DFT results

Q: What does r²SCAN+rVV10 with HSE06 band edges give for the TiO₂(100) (P4₂/mnm)/Bi₂MoO₆(110) heterojunction?
A: The ΔEv (film relative to the substrate) is -0.31 eV and the ΔEc (film relative to the substrate) is 0.02 eV.

Task: estimate the r²SCAN result for Zr3RuGa3Ge2 in P-62m.
Answer: average volume per atom 17.3 Å³/atom

Q: What does r²SCAN+U give for CrPaGe₂O₈ in I-4m2?
A: The zz component of the Cr electric-field-gradient tensor in its principal axis system is 4.81 ×10²¹ V/m², the asymmetry parameter of the electric field gradient at Cr is 0.00, the Cr quadrupolar coupling magnitude is 17.4 MHz and the position of the highest-frequency peak in the chromium NQR spectrum is 8.72 MHz.

Q: What does r²SCAN give for dibismuth trimolybdenum dodecaoxide (Bi₂Mo₃O₁₂) in P2₁/c?
A: The C44 is 25.1 GPa, the C55 is 15.4 GPa, the C66 is 34.3 GPa, the C15 is 5.9 GPa, the C25 is -4.0 GPa and the C35 is -4.9 GPa.